Computed values

Cd3In4Al in I4/mmm, start: r²SCAN
functional: G0W0@r²SCAN
lifetime of electrons at 2 eV by G0W0: 13.6 fs
inelastic mean free path of electrons at 2 eV by G0W0: 18.3 nm
lifetime of holes at 2 eV by G0W0: 10.4 fs
inelastic mean free path of holes at 2 eV by G0W0: 14.5 nm
inelastic mean free path of electrons at 5 eV by G0W0: 3.5 nm

Sr₃CaBi₂O₉ in P1̄
functional: r2SCAN
nearest neighbours (Bi–O): 2.03 Å
nearest neighbours (Ca–O): 2.24 Å
nearest neighbours (Sr–O): 2.46 Å

Sr₂Al(CO₃)F₅ in P2₁/c
functional: r2SCAN
electrons per atom (filled shells, Al 3p): 0.5
band centre from the valence band top (filled shells, Al 3p): -5.04 eV
electrons per atom (filled shells, C 2p): 1.4
band centre from the valence band top (filled shells, C 2p): -5.69 eV
electrons per atom (filled shells, O 2p): 4.9
band centre from the valence band top (filled shells, O 2p): -2.82 eV

AuInHfF6 in Cmme
functional: r2SCAN
energy of formation: -2.97 eV per atom

Cu₅Sn in Cmmm
functional: r2SCAN
absorption of a small sphere in water (400 to 700 nm): 23 μm²/μm³
absorption of a small sphere in water (700 to 1350 nm): 1.9 μm²/μm³

YAlCl₆ in C2
functional: rVV10
bulk modulus: 18 GPa

FePt₄ in I4/m, neutral Fe monovacancy (V_Fe), under iron-rich conditions
functional: r2SCAN
defect formation energy: 1.86 eV

Ba₃YRu₂O₉ in P3̄m1
functional: r2SCAN
mean spins with what they induce (Ru): 2.49 μB

V₂TiMoO₈ in Cmm2
functional: HSE06
largest spin moment on one atom: 1.473 μB

BaAs₂ in C2/c
functional: PET-OMat-S (machine-learned potential)
lowest optical phonon at the zone centre (negative if imaginary): 43.77 cm⁻¹

SrSc2F8 in C2/m, Li on Sr's site
functional: r²SCAN with HSE06 band edges
remark: further charges may be stable
unpaired electrons (charge 0): 1
unpaired electrons (charge -1): 0.00

LaYGeMoO₈ in I4̄
functional: r2SCAN
volume: 12.8 Å³ per atom

MgPoO₃ in Pnma
functional: HSE06
calculated least direct gap: 4.29 eV
calculated band gap with spin-orbit coupling: 3.61 eV
calculated least direct gap with spin-orbit coupling: 3.69 eV

C19H15N3 in P-1
functional: r²SCAN+rVV10
electron density of states mass: 13 m_e
effective density of conduction states at 300 K: 1.2e+21 per cm³
distance to the next conduction band: 0.19 eV
hole mass: 9.4 m_e
hole density of states mass: 5.9 m_e
effective density of valence states at 300 K: 3.6e+20 per cm³

caesium tellurite in P321
functional: HSE06
calculated least direct gap: 4.86 eV
calculated band gap with spin-orbit coupling: 4.69 eV
calculated least direct gap with spin-orbit coupling: 4.86 eV

Cu₂MgSiS₄ in I4̄2m, substitutional Li on the Mg site (Li_Mg), defect formation energy minimized over growth conditions
functional: r²SCAN with HSE06 band edges
formation energy with Fermi level at valence band top (charge 0): 0.84 eV
formation energy with Fermi level at valence band top (charge -1): 1.06 eV